Computed values

FrBaF3 (R3c, No. 161)
functional: DFT (PBEsol)
unit cell volume (hexagonal axes, Z = 6): 741.8 Å³
volume per atom: 24.73 Å³

Ta3W2 (R-3m)
functional: HSE06 hybrid DFT
unit cell volume (hexagonal axes): 255.5 Å³
number of formula units Z: 3

ThSiS (P4/nmm, No. 129)
functional: DFT (PBE)
unit cell volume (6 atoms): 131.9 Å³

MgCd2Zn3Se6 (P3m1, No. 156)
functional: PET-MAD-S 1.6 (machine-learned potential)
cell volume V: 303.8 Å³
number of atoms in the cell: 12